First-principles data

Calculations on Cu3Na2KP2 [R-3m] with r2SCAN+rVV10 yield a unit cell volume (hexagonal axes, 24 atoms) of 457.9 Å³ and a volume per atom of 19.08 Å³.

Calculations on Cu7Ni [I4/mmm] with DFT (r2SCAN) yield a conventional cell volume of 180.5 Å³ and a number of formula units Z of 2.

Calculations on TiNiPtZn [I-4m2] with DFT (r2SCAN) yield a cell volume (8 atoms) of 108.2 Å³.

Calculations on TaAlO4 [I-4m2] with PET-MAD-S 1.6 (machine-learned potential) yield a unit-cell volume (12 atoms) of 136.6 Å³.

With DFT-PBE, we obtain for Cr2Ti2HfN5 [R3m] a unit cell volume (hexagonal axes) of 291.2 Å³ and a number of formula units Z of 3.

With DFT (r2SCAN), we obtain for Fe3Re [P63/mmc] a unit cell volume (Z = 2) of 88.36 Å³ and a volume per atom of 11.05 Å³.

Calculations on Pt5K [P6/mmm] with DFT (r2SCAN) yield a cell volume (Z = 1) of 111.6 Å³.

Calculations on NiPdGeSi [Pmc21] with DFT-PBEsol yield a cell volume of 110.5 Å³ and a number of atoms in the cell of 8.